Formula; Symmetry; Case; Theory; Result
Zr2Fe3Ge; #194; -; DFT-r2SCAN; "heat capacity at constant volume (50 K) 25.8 J/(mol K); heat capacity at constant volume (100 K) 83.4 J/(mol K); heat capacity at constant volume (200 K) 127.2 J/(mol K); heat capacity at constant volume (298 K) 138.6 J/(mol K); heat capacity at constant volume (600 K) 147.0 J/(mol K); heat capacity at constant volume (1000 K) 148.8 J/(mol K)"
CaPtRhO6; #163; -; DFT-r2SCAN; "energy above the ground-state hull 80 meV per atom; cohesive energy of the solid 4.60 eV/atom; total density of states (TDOS) at EF 0.12 per eV per atom; unenhanced Sommerfeld coefficient γ 2.61 mJ/(mol K²); volumetric mass density 6.27 g/cm^3; heat of formation with spin-orbit effects included -1.254 eV/atom"
Y3Ag4Zn2; #12; -; DFT-r2SCAN; "energy above the ground-state hull 44 meV per atom; cohesive energy of the solid 3.29 eV/atom; total density of states (TDOS) at EF 0.64 per eV per atom; unenhanced Sommerfeld coefficient γ 13.59 mJ/(mol K²); volumetric mass density 7.21 g/cm^3"
BaSrSi; #62; -; PET-OMAD-S (machine-learned potential); "lowest ω_opt(Γ) (< 0 if imaginary) 48.03 cm⁻¹; average linear thermal expansion coefficient at 300 K 26.90 ×10⁻⁶ K⁻¹; thermodynamic Grüneisen parameter γth at 300 K 1.857; constant-pressure heat capacity at 300 K 75.96 J/(mol K); 298.15 K entropy 133.32 J/(mol K)"
GaVSe4; #18; -; PBEsol+DMFT; electronic heat capacity coefficient 13.296 mJ/(mol K²)
CaRhFeAsP; #44; +0.75% [010]/[001] shear strain; PBEsol+DMFT; electronic heat capacity coefficient 8.115 mJ/(mol K²)
half-Heusler ZrRhSb; -; -; DFT-PBEsol; "lowest ω_opt(Γ) (< 0 if imaginary) 187.5 cm⁻¹; average linear thermal expansion coefficient at 300 K 6.909 ×10⁻⁶ K⁻¹; thermodynamic Grüneisen parameter γth at 300 K 1.646; constant-pressure heat capacity at 300 K 71.37 J/(mol K); 298.15 K entropy 96.69 J/(mol K)"
Ru2AuGa4; #139; -; PBEsol+DMFT; electronic heat capacity coefficient 8.939 mJ/(mol K²)